Calculations on monoclinic BiSbTe3 [P2/m, monoclinic] with PBE+D3(BJ) yield a unit cell volume of 329.6 Å³ and a number of formula units Z of 2.

Calculations on tetragonal BiCd2Cs2Sb [P4mm, tetragonal] with PET-OMat-S (machine-learned potential) yield a unit cell volume of 236.9 Å³ and a number of formula units Z of 1.

With DFT-PBE, we obtain for h-O3W [P6/mmm, hexagonal] a unit cell volume (Z = 3) of 183.6 Å³ and a volume per atom of 15.30 Å³.

Calculations on cubic Ge4SiTa3 [P-43m, cubic] with DFT-PBEsol yield a unit cell volume (8 atoms) of 191.1 Å³.

With PBE+D3(BJ), we obtain for trigonal GeSe4Sn [P-3m1, trigonal] a unit cell volume (6 atoms) of 142.4 Å³.

With DFT-r2SCAN, we obtain for rhombohedral BBrO3Zn2 [R-3c, rhombohedral] a unit cell volume (hexagonal axes) of 793.8 Å³ and a number of atoms in the cell of 42.

Calculations on orthorhombic Al2GeO5 [Pnnm, orthorhombic] with DFT-HSE06 yield a unit cell volume of 361.6 Å³, a number of formula units Z of 4 and a volume per atom of 11.30 Å³.

With DFT-HSE06, we obtain for Zn4S3Te [Amm2] a unit cell volume of 353.1 Å³ and a number of formula units Z of 2.

With DFT (LDA), we obtain for trigonal Co2NiSi3Ta3 [P3m1, trigonal] a unit cell volume (9 atoms) of 129.8 Å³ and a volume per atom of 14.42 Å³.

With OFR2, we obtain for orthorhombic AgCd2Y [Imm2, orthorhombic] a unit cell volume of 168.0 Å³ and a number of formula units Z of 2.

With DFT-r2SCAN, we obtain for monoclinic CFe2Ge2La2 [C2/m, monoclinic] a unit cell volume of 267.1 Å³ and a number of atoms in the cell of 14.

With DFT-PBEsol, we obtain for CsNO2 [Imm2] a unit cell volume (Z = 2) of 198.2 Å³.

Calculations on YLuCu2C2 [Fmmm] with DFT-PBEsol yield a unit cell volume of 719.1 Å³ and a number of formula units Z of 8.

With DFT-r2SCAN, we obtain for tetragonal Cu2IrMo4Rh [P4/mmm, tetragonal] a unit cell volume of 113.0 Å³ and a number of atoms in the cell of 8.

With DFT-r2SCAN, we obtain for LuNi2 Laves phase [Fd-3m] a unit cell volume of 343.4 Å³, a number of formula units Z of 8 and a volume per atom of 14.31 Å³.

With DFT-r2SCAN, we obtain for cubic LiSi8 [P-43m, cubic] a unit cell volume (9 atoms) of 165.6 Å³ and a volume per atom of 18.40 Å³.

With CHGNet 0.3.0 (machine-learned potential), we obtain for diamond cubic Si a unit cell volume of 162.9 Å³ and a number of atoms in the cell of 8.

Calculations on triclinic InN6Si2YZn2 [P1, triclinic] with DFT-PBEsol yield a unit cell volume of 144.0 Å³, a number of formula units Z of 1 and a volume per atom of 12.00 Å³.

Calculations on Ti10PbSi [C2/m] with HSE12s yield a unit cell volume (Z = 2) of 409.9 Å³ and a volume per atom of 17.08 Å³.

Calculations on Hf2TaRu [P4/mmm] with TM yield a unit cell volume of 72.63 Å³ and a number of atoms in the cell of 4.

Calculations on triclinic Ca4Cu4SSe4Te [P-1, triclinic] with DFT-r2SCAN yield a unit cell volume of 315.0 Å³ and a number of atoms in the cell of 14.

With DFT-HSE06, we obtain for ZnCd5O6 [P31m] a unit cell volume of 185.8 Å³, a number of formula units Z of 1 and a volume per atom of 15.48 Å³.

Calculations on rhombohedral Ba2LuO6W [R-3m, rhombohedral] with r2SCAN+U yield a unit cell volume (hexagonal axes) of 436.5 Å³ and a number of atoms in the cell of 30.

Calculations on SrLaFe2O5 [P4/mmm] with DFT-PBEsol yield a unit cell volume of 109.4 Å³, a number of atoms in the cell of 9 and a volume per atom of 12.16 Å³.